First-principles data

According to PBEsol, ScIr2CuB2 (Cmmm) has a density of states within about 0.2 eV of the Fermi level of 0.511 states/eV per atom, a shear modulus (Hill average) of 108.4 GPa, a Young's modulus (Hill average) of 279.8 GPa, a Poisson's ratio (Hill average) of 0.290, a longitudinal speed of sound in a polycrystal of 5.606 km/s and a transverse speed of sound in a polycrystal of 3.046 km/s.
At the LDA level, Cr2Sc2CSi2 (C2/m, #12) (under an applied pressure of 12 GPa) shows a calculated band gap of 0.00 eV.
According to HSE12, AuLaSO2 (P2_1, #4) (remark: without LO-TO splitting) has a highest zone-center phonon frequency of 638 cm⁻¹.
According to r2SCAN, ThAsS (P4/nmm) has a states at the Fermi level per eV per atom of its element (Th 6d) of 0.33, a states at the Fermi level per eV per atom of its element (Th 5f) of 0.35, a states at the Fermi level per eV per atom of its element (As 4s) of 0.023, a states at the Fermi level per eV per atom of its element (As 4p) of 0.23 and a states at the Fermi level per eV per atom of its element (S 3p) of 0.030.
According to r2SCAN, amorphous Si73C27 (2.516 g/cc) (remark: a learned potential made the glass) has a static dielectric constant of 18.912.
According to r²SCAN+DMFT at 600 K with a fixed double counting, ZnRu16V6Sc2Ge3Sb4 (R-3m, #166) (double counting: fixed, bands: r2scan, kelvin: 600) has a magnetic ions' share of the states at the poorer edge of the gap by DMFT, taken as 0 if there is no gap or a wide band sets it of 0.00 %.
According to CCSD(T) embedded in RPA+, V_Si-mediated C_Si diffusion in diamond-cubic silicon (q = -1, unpaired electrons: 1) (remark: The program warned of gap_may_close and lost_moment; The region's orbitals weren't clearly set apart from the rest in both structures, so the two regions may not be alike; The program warned of embedding_orbital_count_uncertain, gap_may_close and lost_moment; this method missed its lab check) has a migration barrier (in all three dimensions) of 2.67 eV.
At the r2SCAN level, InLa (Cmcm, #63) shows a plasma frequency of 1.87 eV, a rms Fermi velocity of 2.21 ×10⁵ m/s, a resistivity times mean free path of 37.9 ×10⁻¹⁶ Ω m², a lowest plasma frequency of 1.67 eV, a highest plasma frequency of 1.97 eV and a resistivity times mean free path along best axis of 30.8 ×10⁻¹⁶ Ω m².